When tetragonal Ba4SrAu5 (#123) is calculated with r2SCAN meta-GGA, the energy above the convex hull is 35 meV/atom, the atomisation energy per atom is 3.47 eV/atom, the DOS(E_F) is 0.78 per eV per atom, the band-structure Sommerfeld coefficient γ_band is 18.3 mJ/(mol K²), the density ρ is 8.73 g/cm³ and the E_form (SOC) is -0.749 eV/atom.
We ran r2SCAN meta-GGA on tetragonal CaIrAuGa2 (#129) and found that its energy above the convex hull is 44 meV/atom, its atomisation energy per atom is 4.29 eV/atom, its DOS(E_F) is 0.44 per eV per atom, its band-structure Sommerfeld coefficient γ_band is 5.25 mJ/(mol K²), its density ρ is 9.79 g/cm³ and its E_form (SOC) is -0.619 eV/atom.
When Ca2Pt7ZnP3 (I-4m2) is calculated with r2SCAN meta-GGA, the energy above the convex hull is 0.0 meV/atom, the atomisation energy per atom is 5.21 eV/atom, the DOS(E_F) is 0.29 per eV per atom, the band-structure Sommerfeld coefficient γ_band is 9.0 mJ/(mol K²), the density ρ is 12.3 g/cm³ and the E_form (SOC) is -0.904 eV/atom.
When cubic LaYAgAl (#216) is calculated with r2SCAN meta-GGA, the energy above the convex hull is 64 meV/atom, the atomisation energy per atom is 3.96 eV/atom, the DOS(E_F) is 0.82 per eV per atom, the band-structure Sommerfeld coefficient γ_band is 7.72 mJ/(mol K²) and the density ρ is 5.72 g/cm³.
When orthorhombic Hf5Rh2In4 (#55) is calculated with r2SCAN meta-GGA, the energy above the convex hull is 0.0 meV/atom, the atomisation energy per atom is 5.31 eV/atom, the DOS(E_F) is 0.24 per eV per atom, the band-structure Sommerfeld coefficient γ_band is 6.2 mJ/(mol K²), the density ρ is 11.72 g/cm³ and the E_form (SOC) is -0.558 eV/atom.
We ran r2SCAN meta-GGA on tetragonal Ag2ZnAl3 (#123) and found that its energy above the convex hull is 72 meV/atom, its atomisation energy per atom is 2.96 eV/atom, its DOS(E_F) is 0.29 per eV per atom, its band-structure Sommerfeld coefficient γ_band is 4.14 mJ/(mol K²) and its density ρ is 6.20 g/cm³.
We ran r2SCAN meta-GGA on Sc3GeN (Pm-3m) and found that its energy above the convex hull is 85 meV/atom, its atomisation energy per atom is 5.44 eV/atom, its DOS(E_F) is 0.56 per eV per atom, its band-structure Sommerfeld coefficient γ_band is 6.60 mJ/(mol K²) and its density ρ is 4.48 g/cm³.
When tetragonal Ba4Sr3Zn (#123) is calculated with r2SCAN meta-GGA, the energy above the convex hull is 7 meV/atom, the atomisation energy per atom is 1.93 eV/atom, the DOS(E_F) is 0.71 per eV per atom, the band-structure Sommerfeld coefficient γ_band is 13.44 mJ/(mol K²) and the density ρ is 3.35 g/cm³.
When monoclinic LaYGe (#8) is calculated with r2SCAN meta-GGA, the energy above the convex hull is 98 meV/atom, the atomisation energy per atom is 4.68 eV/atom, the DOS(E_F) is 0.34 per eV per atom, the band-structure Sommerfeld coefficient γ_band is 2.40 mJ/(mol K²) and the density ρ is 5.73 g/cm³.
When orthorhombic YSc3P4 (#65) is calculated with r2SCAN meta-GGA, the energy above the convex hull is 24 meV/atom, the atomisation energy per atom is 5.43 eV/atom, the DOS(E_F) is 0.10 per eV per atom, the band-structure Sommerfeld coefficient γ_band is 1.84 mJ/(mol K²) and the density ρ is 3.64 g/cm³.
When monoclinic Nb5W2Mo5 (#12) is calculated with r2SCAN meta-GGA, the energy above the convex hull is 45 meV/atom, the atomisation energy per atom is 6.43 eV/atom, the DOS(E_F) is 0.51 per eV per atom, the band-structure Sommerfeld coefficient γ_band is 14.5 mJ/(mol K²), the density ρ is 10.98 g/cm³ and the E_form (SOC) is -0.072 eV/atom.
We ran r2SCAN meta-GGA on Zr3Ni6Si5 (Pmmn) and found that its energy above the convex hull is 25 meV/atom, its atomisation energy per atom is 5.70 eV/atom, its DOS(E_F) is 0.47 per eV per atom, its band-structure Sommerfeld coefficient γ_band is 15.4 mJ/(mol K²) and its density ρ is 6.76 g/cm³.
When monoclinic K3SrAm2O6 (#12) is calculated with r2SCAN meta-GGA, the energy above the convex hull is 0.0 meV/atom, the atomisation energy per atom is 4.71 eV/atom, the DOS(E_F) is 0.08 per eV per atom, the band-structure Sommerfeld coefficient γ_band is 2.4 mJ/(mol K²), the density ρ is 6.30 g/cm³ and the E_form (SOC) is -2.604 eV/atom.
When tetragonal Nb5MoSn2 (#115) is calculated with r2SCAN meta-GGA, the energy above the convex hull is 0.0 meV/atom, the atomisation energy per atom is 5.75 eV/atom, the DOS(E_F) is 1.09 per eV per atom, the band-structure Sommerfeld coefficient γ_band is 20.48 mJ/(mol K²), the density ρ is 9.08 g/cm³ and the E_form (SOC) is -0.212 eV/atom.
We ran r2SCAN meta-GGA on BaAuIn2Ge (I4mm) and found that its energy above the convex hull is 0.0 meV/atom, its atomisation energy per atom is 3.43 eV/atom, its DOS(E_F) is 0.28 per eV per atom, its band-structure Sommerfeld coefficient γ_band is 3.25 mJ/(mol K²), its density ρ is 8.14 g/cm³ and its E_form (SOC) is -0.612 eV/atom.
We ran r2SCAN meta-GGA on ZrTaNb2 (Fm-3m) and found that its energy above the convex hull is 96 meV/atom, its atomisation energy per atom is 6.53 eV/atom, its DOS(E_F) is 1.68 per eV per atom, its band-structure Sommerfeld coefficient γ_band is 15.88 mJ/(mol K²), its density ρ is 9.99 g/cm³ and its E_form (SOC) is 0.091 eV/atom.
When orthorhombic ZrMnSb (#62) is calculated with r2SCAN meta-GGA, the energy above the convex hull is 14 meV/atom, the atomisation energy per atom is 4.35 eV/atom, the DOS(E_F) is 0.52 per eV per atom, the band-structure Sommerfeld coefficient γ_band is 3.63 mJ/(mol K²), the density ρ is 7.51 g/cm³ and the E_form (SOC) is -0.527 eV/atom.
We ran r2SCAN+rVV10 on rhombohedral LaZr4Se8 (#166) and found that its energy above the convex hull is 33 meV/atom, its atomisation energy per atom is 5.55 eV/atom, its DOS(E_F) is 0.35 per eV per atom, its band-structure Sommerfeld coefficient γ_band is 10.7 mJ/(mol K²) and its density ρ is 5.44 g/cm³.
We ran r2SCAN meta-GGA on cubic Ti3RhAl2N (#227) and found that its energy above the convex hull is 0.0 meV/atom, its atomisation energy per atom is 5.64 eV/atom, its DOS(E_F) is 0.55 per eV per atom, its band-structure Sommerfeld coefficient γ_band is 9.10 mJ/(mol K²) and its density ρ is 5.54 g/cm³.
We ran r2SCAN+rVV10 on monoclinic Rb2Ce2TiS6 (#12) and found that its energy above the convex hull is 85 meV/atom, its atomisation energy per atom is 4.96 eV/atom, its DOS(E_F) is 0.78 per eV per atom, its band-structure Sommerfeld coefficient γ_band is 20.1 mJ/(mol K²) and its density ρ is 3.62 g/cm³.
When triclinic CaLaFe2Ge4 (#1) is calculated with r2SCAN meta-GGA, the energy above the convex hull is 84 meV/atom, the atomisation energy per atom is 4.29 eV/atom, the DOS(E_F) is 0.44 per eV per atom, the band-structure Sommerfeld coefficient γ_band is 8.40 mJ/(mol K²) and the density ρ is 6.09 g/cm³.
We ran r2SCAN meta-GGA on rhombohedral YSc2N (#166) and found that its energy above the convex hull is 127 meV/atom, its atomisation energy per atom is 5.21 eV/atom, its DOS(E_F) is 0.79 per eV per atom, its band-structure Sommerfeld coefficient γ_band is 7.40 mJ/(mol K²) and its density ρ is 4.03 g/cm³.
We ran r2SCAN meta-GGA on orthorhombic CeRu2SiC (#63) and found that its energy above the convex hull is 0.0 meV/atom, its atomisation energy per atom is 6.41 eV/atom, its DOS(E_F) is 0.63 per eV per atom, its band-structure Sommerfeld coefficient γ_band is 7.40 mJ/(mol K²) and its density ρ is 8.19 g/cm³.
When tetragonal ScNi4P3 (#123) is calculated with r2SCAN meta-GGA, the energy above the convex hull is 22 meV/atom, the atomisation energy per atom is 4.93 eV/atom, the DOS(E_F) is 0.55 per eV per atom, the band-structure Sommerfeld coefficient γ_band is 10.32 mJ/(mol K²) and the density ρ is 6.21 g/cm³.